Calculated properties

Sc4GaTeSe2 (space group P2/m) was studied in DFT (r2SCAN), where its compression modulus equals 74 GPa.
Mo2CuRuNi2Ga2 (space group C222) was studied in PET-OMat-S (machine-learned potential), where its compression modulus equals 188 GPa.
Within DFT (r2SCAN), Pd4Cu5Sb (space group P-1) is found to have a compression modulus of 160 GPa.
ordered Hf0.5Ti0.5C (space group Pmmn) was studied in PET-OMAD-S (machine-learned potential), where its compression modulus equals 244 GPa.
ScNb2B6 (space group P6/mmm) was studied in DFT (r2SCAN), where its compression modulus equals 265 GPa.
Sc6Ni7Al16 (space group Fm-3m) was studied in DFT (r2SCAN), where its compression modulus equals 123 GPa.
Hf4ON (space group P21/c) was studied in DFT (r2SCAN), where its compression modulus equals 188 GPa.
L10 CoNi was studied in DFT (r2SCAN), where its compression modulus equals 224 GPa.
Within DFT (r2SCAN), Gd4Zr3O12 (space group P1) is found to have a compression modulus of 170 GPa.
Within DFT (PBEsol), Cu2MnSiSe2Te2 (space group Fmm2) is found to have a compression modulus of 63 GPa.
Within PET-OMat-S (machine-learned potential), Cd2YPt (space group Cmcm) is found to have a compression modulus of 81 GPa.
Within DFT (r2SCAN), wurtzite-derived Mg2SbN3 (space group Cmc21) is found to have a compression modulus of 125 GPa.